ThGeS (I4/mmm, #139) by DFT-r2SCAN => unit cell volume (Z = 4) 270.1 Å³
Sc2B2O (Amm2, #38) by DFT-r2SCAN => unit cell volume (10 atoms) 123.1 Å³